According to r2SCAN meta-GGA, Cs2Cd(SeO3)2 [R-3m] has a wavenumber of the most intense infrared band of 708 1/cm, an IIR of the strongest band of 3008 km/mol, a sum of IR intensities of 4559 km/mol and a highest longitudinal-optic (LO) polar mode frequency of 801 1/cm.

At the HSE06 hybrid DFT level, Mg2SnSe4 [Cmmm] shows a theoretical band gap of 1.11 eV.

According to r2SCAN meta-GGA, Ba3SrZn2W2O12 [R3m] has a stiffness coefficient c11 of 247 GPa, a stiffness coefficient c12 of 102 GPa, a stiffness coefficient c13 of 86.1 GPa, a stiffness coefficient c33 of 262 GPa, a stiffness coefficient c44 of 56.0 GPa and a stiffness coefficient c14 of -22.0 GPa.

According to r2SCAN meta-GGA, LiNpNSe [R-3m] has a magnitude of the Np spin magnetic moment with spin-orbit coupling of 2.40 μ_B.

According to DFT (PBEsol), Nb5Al [Cmmm] (remark: without LO-TO splitting) has a highest Γ-point phonon frequency of 319 1/cm.

At the r2SCAN meta-GGA level, ScIn(PO4)2 [I-4m2] (temperature: 300 K) shows a lattice heat conductivity of 9.5 W/mK, a κL (isotopically pure) of 9.5 W/mK, a lattice thermal conductivity of a polycrystal with 100 nm grains of 6.7 W/mK, a lattice contribution to the thermal diffusivity of 3.8 mm²/s, a constant-volume heat capacity of 2.53 MJ/(m³ K) and a mode-heat-capacity-weighted average anharmonic linewidth as a percentage of frequency of 1.4.

At the r2SCAN+rVV10 level, RbAcSiS4 [P21/m] shows an EFG Vzz (Rb) of -2.25 ×10²¹ V/m², a Rb quadrupolar asymmetry parameter ηQ of 0.99, an abs(CQ) for Rb of 7.26 MHz, a highest ν_NQR(Rb) of 4.19 MHz, an EFG Vzz (Ac) of -17.4 ×10²¹ V/m² and an Ac quadrupolar asymmetry parameter ηQ of 0.82.

At the r2SCAN meta-GGA level, Ti3Ni4 [R-3] shows an EFG Vzz (Ti) of -1.25 ×10²¹ V/m², a Ti quadrupolar asymmetry parameter ηQ of 0.11, an abs(CQ) for Ti of 7.48 MHz and a highest ν_NQR(Ti) of 1.60 MHz.

According to r2SCAN meta-GGA, La2AgZn3 [Fmmm] has a Fermi-level density of states of 0.76 per eV per atom.

According to r2SCAN+rVV10, silver(I) cyanate (AgOCN) [P21/m] has a CBM effective mass of 1.60 m_0.

According to DFT (PBEsol), a (110)-oriented Ti5Te4 surface [I4/m] has an E_surf of 0.52 J/m².

At the r2SCAN+rVV10 level, InOBr on CdPSe3 shows an interlayer binding energy of 10.3 meV/Å^2, a van der Waals gap of 3.53 Å and an interface dipole of -0.00969 eV.